Simulation summary

HSE06 hybrid DFT gives a Si-on-P substitution (SiP) in Na₃Sr₃P₂Sb (space group P31m) (1 in every 6 substituted) a theoretical largest energy gap near the Fermi level of 0.802 eV, a theoretical energy gap between occupied and unoccupied states of 0.336 eV, a net spin magnetic moment per cell of 1 Bohr magnetons and a largest local magnetic moment (spin contribution) of 0.186 Bohr magnetons.
HISS predicts that a Ga-on-B substitution (GaB) (site 2 of 2) in Al₂B₃N₅ (space group Imm2) (Ga doping level: 6.67%) (remark: doubtful: the cell isn't fully relaxed) has a theoretical largest energy gap near the Fermi level of 5.277 eV and a theoretical energy gap between occupied and unoccupied states of 5.277 eV.
HSE06 hybrid DFT predicts that a neutral Al-site vacancy (VAl) (site 2 of 4) in In₂Al₄P₅Sb (space group Cm) (simulation box of 36 atoms) (remark: doubtful) has a theoretical largest energy gap near the Fermi level of 0.633 eV.
DFT (PBEsol) gives a neutral Sb interstitial in hexagonal Li3Sb (space group P63/mmc) (under +2.4% of biaxial strain in the (0001) plane, 24-atom cell) a theoretical largest energy gap near the Fermi level of 0.433 eV and a theoretical energy gap between occupied and unoccupied states of 0.000 eV. In experiments on undoped Li3Sb (α, Na3As type, P63/mmc), the band gap is 1.0 eV (thermal gap, approximate).